Computed values

Task: estimate the HSE06 result for Zr_{La} in La₃ZnGaSe₇ (#173).
Answer: transition level above valence band (+1/0) 1.50 eV and transition level below conduction band (+1/0) 0.95 eV

Task: estimate the HSE06 result for the (Sc_{Si}–Be_{Si}) defect complex in 4H-SiC (remark: Be_Si–Sc_Si(+1) can rearrange into a lower defect; Be_Si–Sc_Si can rearrange into a lower defect).
Answer: transition level above valence band (+1/0) 0.39 eV and transition level below conduction band (+1/0) 2.75 eV